Simulation summary

1. Ga2SiO5 (P-1), temperature: 600: DFT (r2SCAN) highest principal lattice thermal conductivity (LTC) at 600 K from an r2SCAN phonon BTE calculation 4.84 W/(m·K), isotope-pure κ_ph at T = 600 K, averaged over directions (BTE, r2SCAN) 4.19 W/(m·K), 4ph scattering rate Γ_4ph normalised by the total rate for heat-carrying modes at 600 K (BTE with r2SCAN force constants) 8.8 %, cutoff MFP giving half of the total lattice thermal conductivity at 600 K by the BTE with the r2SCAN meta-GGA 33.3 nm, phononic thermal conductivity κ_ph parallel to the crystallographic a axis at 600 K from the BTE at the r2SCAN level 4.48 W/(m·K), κ_ph(600 K) parallel to b from the Peierls–Boltzmann equation at the r²SCAN level 3.88 W/(m·K)
2. Ba2La2Nd2Mg3HfTa2O18 (P21/c): DFT (r2SCAN) highest principal lattice thermal conductivity (LTC) at 600 K from an r2SCAN phonon BTE calculation 1.45 W/(m·K)